Calculated properties

* Mo2Sn3Sb (space group Fmm2): PBEsol+DMFT linear specific heat coefficient γ 8.466 mJ/(mol K²)
* (100) CoPt<sub>2</sub>Ni<sub>4</sub> surface (space group C2/m), 8.4-Å-thick slab: PBEsol+DMFT linear specific heat coefficient γ 195.23 mJ/(mol K²)
* WC-type niobium mononitride (NbN), under +4.5% shear between [11-20] and [1-100]: PBEsol+DMFT linear specific heat coefficient γ 0.304 mJ/(mol K²) [experimental value: unstrained NbN (phase not stated): Sommerfeld coefficient 2.6 mJ/(mol K²) (low-temperature specific heat)]
* AlNbCN (space group C2/m): PBEsol+DMFT linear specific heat coefficient γ 2.748 mJ/(mol K²)
* Zr<sub>4</sub>Cr (space group R-3m): PBEsol+DMFT linear specific heat coefficient γ 15.255 mJ/(mol K²)
* CaCo<sub>2</sub>Si<sub>2</sub> (space group I4/mmm), +2% axial strain in the [110] direction: PBEsol+DMFT linear specific heat coefficient γ 6.375 mJ/(mol K²)
* MgRh<sub>4</sub>CoGa<sub>2</sub> (space group P4/mmm), under +2.4% shear between [001] and [110]: PBEsol+DMFT linear specific heat coefficient γ 4.064 mJ/(mol K²)
* Ni<sub>3</sub>AgAu<sub>2</sub>In<sub>6</sub> (space group R-3), (0001) biaxial strain, ε = +1.5%: PBEsol+DMFT linear specific heat coefficient γ 14.95 mJ/(mol K²)
* (100) LuCo<sub>2</sub>Ge<sub>2</sub> surface (space group I4/mmm), 5.8-Å-thick slab: PBEsol+DMFT linear specific heat coefficient γ 12.925 mJ/(mol K²)
* Hf<sub>3</sub>TiSe<sub>5</sub>Te<sub>3</sub> (space group P3m1): PBEsol+DMFT linear specific heat coefficient γ 5.16 mJ/(mol K²)
* Nb<sub>3</sub>Ru (space group Fm-3m), at a pressure of 15 GPa: PBEsol+DMFT linear specific heat coefficient γ 5.412 mJ/(mol K²)
* BaNi<sub>3</sub>Zn<sub>2</sub> (space group P6/mmm): PBEsol+DMFT linear specific heat coefficient γ 6.594 mJ/(mol K²)